Simulation summary

Within r2SCAN meta-GGA, the Hf-Rh-In compound Hf2Rh2In (space group #127) is found to have an Im ε_inter at ħω = 3 eV of 16 and an Im ε_inter at ħω = 5 eV of 13. Within r²SCAN with HSE06 band edges, an interstitial hydrogen atom (H_i) in ZnMo2O7 (zinc molybdenum oxide) (space group #4) (at the chemical potential limit most favorable to the defect) is found to have an energy of formation for net charge +1 with the electron chemical potential at the VBM of -2.20 eV, an energy of formation for net charge 0 with the electron chemical potential at the VBM of 1.29 eV and an energy of formation for net charge -1 with the electron chemical potential at the VBM of 5.86 eV. LiSrSmS3 (lithium strontium samarium sulfide) (space group #12) was studied in r2SCAN meta-GGA, where its Li-site Vzz equals -0.129 ×10²¹ V/m², its EFG asymmetry (Li) equals 0.17, its magnitude of the Li quadrupole coupling constant equals 0.125 MHz, its highest Li NQR frequency equals 0.063 MHz, its Sr-site Vzz equals 3.22 ×10²¹ V/m² and its EFG asymmetry (Sr) equals 0.29. LiBrF6 (space group #166) was studied in optB88-vdW, where its lowest Γ-point phonon frequency excluding acoustic modes (imaginary reported as negative) equals -222.0 cm⁻¹.